Simulation summary

1. Mg2Ta2O7 [No. 12]: MS2 volume of the unit cell 297.0 Å³, number of atoms in the cell 22